DFT results

Crystal & Space group & System & Theory & Result & expt. \\
\hline
tetragonal Ni$_3$Hf$_5$ & P4/mmm & - & PBEsol+DMFT & Sommerfeld coefficient γ 18.560 mJ/(mol K²) & - \\
hexagonal AlAgCo$_2$ & P-6m2 & (11-20) face, 4.0-Å-thick slab & PBEsol+DMFT & Sommerfeld coefficient γ 84.48 mJ/(mol K²) & - \\
triclinic SnInAg & P1 & - & r²SCAN & formation energy relative to the convex hull 96 meV per atom; E$_{coh}$ 2.79 eV per atom; total density of states (TDOS) at E$_F$ 0.33 per eV per atom; Sommerfeld constant without mass enhancement 2.31 mJ/(mol K²); volumetric mass density 7.85 g cm⁻³; E$_{form}$ (SOC) 0.056 eV per atom & - \\
α-PuSi$_2$ & - & - & r²SCAN & formation energy relative to the convex hull 21 meV per atom; E$_{coh}$ 4.78 eV per atom; total density of states (TDOS) at E$_F$ 0.47 per eV per atom; Sommerfeld constant without mass enhancement 3.30 mJ/(mol K²); volumetric mass density 8.79 g cm⁻³; E$_{form}$ (SOC) -0.573 eV per atom & density 9.08 g/cm³ (ThSi2 type, X-ray density) \\
hexagonal NiTi$_6$S$_2$ & P-62m & - & r²SCAN & formation energy relative to the convex hull 33 meV per atom; E$_{coh}$ 5.16 eV per atom; total density of states (TDOS) at E$_F$ 0.46 per eV per atom; Sommerfeld constant without mass enhancement 9.63 mJ/(mol K²); volumetric mass density 5.23 g cm⁻³ & - \\
cubic Sc$_4$P$_3$ & I-43d & - & r²SCAN & formation energy relative to the convex hull 43 meV per atom; E$_{coh}$ 5.21 eV per atom; total density of states (TDOS) at E$_F$ 0.92 per eV per atom; Sommerfeld constant without mass enhancement 15.12 mJ/(mol K²); volumetric mass density 3.63 g cm⁻³ & - \\
hexagonal Ir$_6$RhMo & P-6m2 & - & r²SCAN & formation energy relative to the convex hull 53 meV per atom; E$_{coh}$ 6.86 eV per atom; total density of states (TDOS) at E$_F$ 0.98 per eV per atom; Sommerfeld constant without mass enhancement 18.56 mJ/(mol K²); volumetric mass density 19.67 g cm⁻³; E$_{form}$ (SOC) -0.137 eV per atom & - \\
cubic NH$_3$ & P2$_1$3 & - & r²SCAN+rVV10 & S$_{vib}$ at 50 K 3.6 J/(mol K); S$_{vib}$ at 100 K 13.2 J/(mol K); S$_{vib}$ at 200 K 32.0 J/(mol K); S$_{vib}$ at 298 K 47.2 J/(mol K); S$_{vib}$ at 600 K 82.0 J/(mol K); S$_{vib}$ at 1000 K 114.8 J/(mol K) & - \\
orthorhombic ZnPt$_2$Hf & Pmmn & - & r²SCAN & formation energy relative to the convex hull 0.0 meV per atom; E$_{coh}$ 5.79 eV per atom; total density of states (TDOS) at E$_F$ 0.30 per eV per atom; Sommerfeld constant without mass enhancement 2.88 mJ/(mol K²); volumetric mass density 16.49 g cm⁻³; E$_{form}$ (SOC) -0.973 eV per atom & - \\
tetragonal SnY$_4$Te$_3$ & I4/mmm & - & r²SCAN+rVV10 & formation energy relative to the convex hull 0.0 meV per atom; E$_{coh}$ 5.01 eV per atom; total density of states (TDOS) at E$_F$ 0.39 per eV per atom; Sommerfeld constant without mass enhancement 7.28 mJ/(mol K²); volumetric mass density 6.08 g cm⁻³; E$_{form}$ (SOC) -1.459 eV per atom & - \\
TaCo2Pd & P4/mmm & - & r²SCAN & formation energy relative to the convex hull 87 meV per atom; E$_{coh}$ 5.52 eV per atom; total density of states (TDOS) at E$_F$ 0.25 per eV per atom; Sommerfeld constant without mass enhancement 2.32 mJ/(mol K²); volumetric mass density 12.97 g cm⁻³; E$_{form}$ (SOC) -0.147 eV per atom & - \\
tetragonal PdCo$_2$Hf$_2$ & P4/mbm & - & r²SCAN & formation energy relative to the convex hull 125 meV per atom; E$_{coh}$ 5.65 eV per atom; total density of states (TDOS) at E$_F$ 0.57 per eV per atom; Sommerfeld constant without mass enhancement 6.75 mJ/(mol K²); volumetric mass density 12.39 g cm⁻³; E$_{form}$ (SOC) -0.397 eV per atom & - \\
monoclinic AuAg$_2$F$_6$ & P2$_1$/c & - & r²SCAN & formation energy relative to the convex hull 62 meV per atom; E$_{coh}$ 2.84 eV per atom; total density of states (TDOS) at E$_F$ 0.15 per eV per atom; Sommerfeld constant without mass enhancement 3.15 mJ/(mol K²); volumetric mass density 6.48 g cm⁻³; E$_{form}$ (SOC) -1.254 eV per atom & - \\
Pd5AgAs2 & Immm & - & r²SCAN & formation energy relative to the convex hull 60 meV per atom; E$_{coh}$ 3.91 eV per atom; total density of states (TDOS) at E$_F$ 0.43 per eV per atom; Sommerfeld constant without mass enhancement 8.16 mJ/(mol K²); volumetric mass density 9.89 g cm⁻³ & - \\
cubic Co$_4$ReY & F-43m & - & PBEsol+DMFT & Sommerfeld coefficient γ 40.542 mJ/(mol K²) & - \\
rhombohedral IrPt$_3$S$_8$ & R-3m & - & r²SCAN+rVV10 & formation energy relative to the convex hull 63 meV per atom; E$_{coh}$ 4.62 eV per atom; total density of states (TDOS) at E$_F$ 0.43 per eV per atom; Sommerfeld constant without mass enhancement 12.1 mJ/(mol K²); volumetric mass density 7.44 g cm⁻³; E$_{form}$ (SOC) -0.408 eV per atom & - \\